Calculated properties

Within r2SCAN+rVV10, Cmcm CrB(010) on top of I-4 Cu2ZnSnSe4(100) (remark: this method failed a lab check: work of separation) is found to have a work of separation per unit area of 2.48 J m⁻². the Au(001)/LiTaO3(10−10) interface was studied in r2SCAN+rVV10 (remark: this method failed a lab check: a work of adhesion's change between two substrates), where its interface separation energy equals 0.64 J m⁻², its work of adhesion Wad (at most 2γ_metal) equals 0.64 J m⁻² and its angle of contact equals 123 °. P-4m2 HgCdTe2(001) [zincblende (100)] on P41212 TeO2(101) was studied in r2SCAN+rVV10, where its work of separation per unit area equals 0.354 J m⁻², its minimum distance across the interface d_min equals 2.51 angstrom and its potential step due to the interface dipole equals -0.106 eV. Within r2SCAN+rVV10, I-42d AgInS2(103) on top of I-42d CuGaSe2(103), coincidence cell 3 is found to have a work of separation per unit interface area of 1.63 J m⁻², a closest atomic contact across the interface of 2.25 angstrom and an interface dipole barrier of 0.53 eV. Within r2SCAN+rVV10, I4/mmm OsAl2(101) on top of P6_3/mmc WSe2(0001) is found to have a work of separation per unit area of 0.553 J m⁻², a minimum distance across the interface d_min of 2.61 angstrom and a potential step due to the interface dipole of 0.162 eV. Pm-3m LaB6(111) on top of Fm-3m PbSe(100) was studied in r2SCAN+rVV10 (remark: this method failed a lab check: work of separation), where its work of separation per unit area equals 0.67 J m⁻². Within r2SCAN+rVV10, Cmcm ScSi(001) on R-3m GeSb2Te4(0001) (remark: this method failed a lab check: work of separation) is found to have a work of separation per unit area of 0.83 J m⁻². Within r2SCAN+rVV10, Pm-3m FeRh(100) on Fm-3m ZrN(100) is found to have a work of separation per unit area of 3.01 J m⁻², a minimum distance across the interface d_min of 2.17 angstrom and a contact potential difference Φ(FeRh) − Φ(ZrN) of 2.19 eV. P6_3mc BeO(11-20) on top of I4/mmm Sr4As2O(101), coincidence cell 2 was studied in r2SCAN+rVV10, where its work of separation per unit area equals 0.562 J m⁻², its minimum distance across the interface d_min equals 1.52 angstrom and its potential step due to the interface dipole equals 1.02 eV. Within r2SCAN+rVV10, I41/amd YSi2(001) on Fd-3m LaRu2(100) is found to have a work of separation per unit area of 4.03 J m⁻², a minimum distance across the interface d_min of 2.33 angstrom and a contact potential difference Φ(YSi2) − Φ(LaRu2) of 0.89 eV. F-43m AlSb(110) on C2/m As2Te3(201) was studied in r2SCAN+rVV10, where its work of separation per unit area equals 0.317 J m⁻², its minimum distance across the interface d_min equals 2.71 angstrom and its potential step due to the interface dipole equals 0.348 eV. Within r2SCAN+rVV10, P312 SrGeTeO6(11-22) on top of P-3m1 CaMg2As2(0001) is found to have a work of separation per unit area of 1.51 J m⁻², a minimum distance across the interface d_min of 1.93 angstrom and a potential step due to the interface dipole of 0.616 eV. Fm-3m NaI(100) on top of I4/mmm Na4OI2(001) was studied in r2SCAN+rVV10, where its work of separation per unit area equals 0.386 J m⁻², its minimum distance across the interface d_min equals 3.16 angstrom and its potential step due to the interface dipole equals 0.00495 eV. Pmc21 AlInN2(010) [wurtzite (10-10)] on C2/c Nb2O5(100) was studied in r2SCAN+rVV10, where its work of separation per unit area equals 1.37 J m⁻², its minimum distance across the interface d_min equals 2.08 angstrom and its potential step due to the interface dipole equals -1.26 eV. Within r2SCAN+rVV10, Fm-3m TiN(100) on top of P6_3mc AlN(10-10) (remark: this method failed a lab check: work of separation) is found to have a work of separation per unit area of 1.48 J m⁻². Within r2SCAN+rVV10, I-42d MgSiAs2(001) on top of I-42d ZnSnAs2(100) is found to have a work of separation per unit interface area of 2.11 J m⁻², a closest atomic contact across the interface of 2.36 angstrom and an interface dipole barrier of 0.33 eV. Sn(100) on Ti-ended Ti2SC(0001) (211 MAX structure) was studied in r2SCAN+rVV10, where its interface separation energy equals 3.34 J m⁻², its work of adhesion Wad (at most 2γ_metal) equals 1.19 J m⁻², its angle of contact equals 0 ° and its interfacial distance equals 2.30 angstrom. Ia-3 Pr2O3(110) on F-43m InP(110) was studied in r2SCAN+rVV10, where its work of separation per unit area equals 1.37 J m⁻², its minimum distance across the interface d_min equals 2.11 angstrom and its potential step due to the interface dipole equals -2.52 eV. F-43m InAs(110) on top of Pm-3m KMnF3(110), coincidence cell 2 was studied in r2SCAN+rVV10, where its work of separation per unit area equals 0.737 J m⁻², its minimum distance across the interface d_min equals 2.25 angstrom and its potential step due to the interface dipole equals 0.817 eV. Cmcm Sr3Sn2O7(100) on Fd-3m Si(110) was studied in r2SCAN+rVV10, where its work of separation per unit area equals 1.08 J m⁻², its minimum distance across the interface d_min equals 1.63 angstrom and its potential step due to the interface dipole equals -3.67 eV. Within r2SCAN+rVV10, Im-3m Ra(111) on top of P6_3mc InN(0001)A (remark: this method failed a lab check: work of separation) is found to have a work of separation per unit area of 1.93 J m⁻². Within r2SCAN+rVV10, Fm-3m NdSe(100) on top of C2/m Ni3Sn4(001) is found to have a work of separation per unit area of 1.55 J m⁻², a minimum distance across the interface d_min of 2.47 angstrom and a contact potential difference Φ(NdSe) − Φ(Ni3Sn4) of -1.84 eV. Fm-3m YP(100) on F-43m GaP(110) was studied in r2SCAN+rVV10 (remark: this method failed a lab check: work of separation), where its work of separation per unit area equals 0.649 J m⁻². Within r2SCAN+rVV10, P63mc InN(10-10) on Pm-3m SrTiO3(100) is found to have a work of separation per unit interface area of 1.48 J m⁻², a closest atomic contact across the interface of 1.95 angstrom and an interface dipole barrier of -0.67 eV.